1. C9H14ClNO4S2 in P-1, #2: r2SCAN+rVV10 elastic constant (C44) 8.9 GPa, elastic constant (C55) 11.9 GPa, elastic constant (C66) 7.6 GPa, elastic constant (C14) -0.9 GPa, elastic constant (C15) -7.5 GPa, elastic constant (C16) 2.2 GPa
2. MgTa2S4 in Imm2: r2SCAN elastic constant (C11) 216 GPa, elastic constant (C12) 42.6 GPa, elastic constant (C13) 53.8 GPa, elastic constant (C22) 184 GPa, elastic constant (C23) 43.9 GPa, elastic constant (C33) 214 GPa
3. BiGaTe in Cm, #8: r2SCAN+rVV10 and r2SCAN elastic constant (C11) 28.3 GPa, elastic constant (C12) 8.5 GPa, elastic constant (C13) 13.5 GPa, elastic constant (C22) 66.7 GPa, elastic constant (C23) 15.8 GPa, elastic constant (C33) 39.2 GPa
4. Sn2Se3S in P-1, #2: r2SCAN+rVV10 elastic constant (C45) 0.2 GPa, elastic constant (C46) 13.6 GPa, elastic constant (C56) 0.0 GPa
5. YbBiCl6 in C2, #5: r2SCAN+rVV10 elastic constant (C44) 4.4 GPa, elastic constant (C55) 5.1 GPa, elastic constant (C66) 5.1 GPa, elastic constant (C15) -0.1 GPa, elastic constant (C25) -0.3 GPa, elastic constant (C35) 0.0 GPa
6. K2SnAs2Se6 in P-3, #147: r2SCAN+rVV10 elastic constant (C15) 1.9 GPa
7. Zr13Fe2 in P-1, #2: r2SCAN elastic constant (C44) 37.6 GPa, elastic constant (C55) 32.2 GPa, elastic constant (C66) 33.9 GPa, elastic constant (C14) -0.3 GPa, elastic constant (C15) -0.5 GPa, elastic constant (C16) -9.7 GPa
8. CaLaMg6 in Amm2: r2SCAN elastic constant (C11) 74.3 GPa, elastic constant (C12) 24.1 GPa, elastic constant (C13) 12.9 GPa, elastic constant (C22) 39.7 GPa, elastic constant (C23) 30.3 GPa, elastic constant (C33) 53.8 GPa
9. Y4AuTeS2 in P2/m, #10: r2SCAN elastic constant (C44) 56.8 GPa, elastic constant (C55) 58.9 GPa, elastic constant (C66) 39.2 GPa, elastic constant (C15) -19.9 GPa, elastic constant (C25) 24.5 GPa, elastic constant (C35) -4.0 GPa
10. Mg3IrCu in Cmcm, #63: r2SCAN elastic constant (C44) 67.6 GPa, elastic constant (C55) 9.0 GPa, elastic constant (C66) 68.4 GPa
11. CaCu3Cr2Sb2O12 in Pn-3, #201: r2SCAN+U elastic constant (C11) 391 GPa, elastic constant (C12) 120 GPa, elastic constant (C44) 98.8 GPa
12. GaCrTe3 in Pnma: r2SCAN+rVV10 elastic constant (C11) 40.7 GPa, elastic constant (C12) 17.0 GPa, elastic constant (C13) 21.7 GPa, elastic constant (C22) 84.5 GPa, elastic constant (C23) 11.7 GPa, elastic constant (C33) 38.6 GPa
13. La9Sn3C2 in P-3m1, #164: r2SCAN elastic constant (C11) 86.7 GPa, elastic constant (C12) 29.5 GPa, elastic constant (C13) 27.3 GPa, elastic constant (C33) 92.0 GPa, elastic constant (C44) 28.6 GPa, elastic constant (C14) -2.1 GPa
14. LaSnBi2 in P4/mmm: r2SCAN+rVV10 elastic constant (C11) 67.1 GPa, elastic constant (C12) 52.5 GPa, elastic constant (C13) 54.7 GPa, elastic constant (C33) 65.6 GPa, elastic constant (C44) 29.3 GPa, elastic constant (C66) 17.7 GPa
15. La4Se3S in Cmmm: r2SCAN+rVV10 elastic constant (C11) 124 GPa, elastic constant (C12) 21.4 GPa, elastic constant (C13) 86.1 GPa, elastic constant (C22) 190 GPa, elastic constant (C23) 21.9 GPa, elastic constant (C33) 124 GPa
16. IrSi2 in Fm-3m, #225: r2SCAN elastic constant (C11) 221 GPa, elastic constant (C12) 191 GPa, elastic constant (C44) 43.1 GPa
17. Mg3Rh2PdSn3 in P-62m, #189: r2SCAN elastic constant (C11) 190 GPa, elastic constant (C12) 77.8 GPa, elastic constant (C13) 77.8 GPa, elastic constant (C33) 121 GPa, elastic constant (C44) 40.4 GPa
18. SrPdCu in Imma, #74: r2SCAN elastic constant (C44) 29.2 GPa, elastic constant (C55) 37.4 GPa, elastic constant (C66) 20.8 GPa
19. La2CuSbS5 in Ima2, #46: r2SCAN elastic constant (C11) 124 GPa, elastic constant (C12) 46.8 GPa, elastic constant (C13) 53.1 GPa, elastic constant (C22) 102 GPa, elastic constant (C23) 39.4 GPa, elastic constant (C33) 95.1 GPa
20. ZnMo2O4 in P-1, #2: r2SCAN+U elastic constant (C11) 274 GPa, elastic constant (C12) 92.3 GPa, elastic constant (C13) 98.7 GPa, elastic constant (C22) 216 GPa, elastic constant (C23) 157 GPa, elastic constant (C33) 242 GPa
21. NbCoGa in P-62m, #189: r2SCAN elastic constant (C11) 318 GPa, elastic constant (C12) 124 GPa, elastic constant (C13) 143 GPa, elastic constant (C33) 270 GPa, elastic constant (C44) 123 GPa
22. YAuAl in Pnma, #62: r2SCAN elastic constant (C44) 71.6 GPa, elastic constant (C55) 44.2 GPa, elastic constant (C66) 46.3 GPa
23. Ba2GaAl3 in Pmm2: r2SCAN elastic constant (C44) 24.0 GPa, elastic constant (C55) 32.5 GPa, elastic constant (C66) 24.2 GPa
24. Ag2MgGeS4 in Pmn21, #31: r2SCAN elastic constant (C11) 77.9 GPa, elastic constant (C12) 46.4 GPa, elastic constant (C13) 38.2 GPa, elastic constant (C22) 83.2 GPa, elastic constant (C23) 49.2 GPa, elastic constant (C33) 99.6 GPa
25. Ba5Al in C2/m, #12: r2SCAN elastic constant (C46) -2.2 GPa
26. Li2Ta4O11 in R-3c, #167: r2SCAN elastic constant (C11) 235 GPa, elastic constant (C12) 195 GPa, elastic constant (C13) 92.4 GPa, elastic constant (C33) 302 GPa, elastic constant (C44) 95.4 GPa, elastic constant (C14) -9.6 GPa
27. alpha-eucryptite (LiAlSiO4) in R3: r2SCAN elastic constant (C11) 163 GPa, elastic constant (C12) 76.5 GPa, elastic constant (C13) 47.6 GPa, elastic constant (C33) 221 GPa, elastic constant (C44) 46.2 GPa, elastic constant (C14) 0.3 GPa
28. V6O5F19 in Cm: r2SCAN+U+rVV10 and HSE06 elastic constant (C46) 0.6 GPa
29. Y3Pd2Au3 in P-62m, #189: r2SCAN elastic constant (C11) 150 GPa, elastic constant (C12) 85.9 GPa, elastic constant (C13) 76.2 GPa, elastic constant (C33) 123 GPa, elastic constant (C44) 38.3 GPa
30. Sr2MgRh4Ge3 in P-4m2, #115: r2SCAN elastic constant (C11) 165 GPa, elastic constant (C12) 73.1 GPa, elastic constant (C13) 90.1 GPa, elastic constant (C33) 147 GPa, elastic constant (C44) 48.0 GPa, elastic constant (C66) 57.2 GPa
31. YCu4Si3 in P4/mmm: r2SCAN elastic constant (C11) 225 GPa, elastic constant (C12) 58.7 GPa, elastic constant (C13) 88.3 GPa, elastic constant (C33) 220 GPa, elastic constant (C44) 66.5 GPa, elastic constant (C66) 49.4 GPa
32. Mg2Mn(PO4)2 in P21/c, #14: r2SCAN+U elastic constant (C46) -5.5 GPa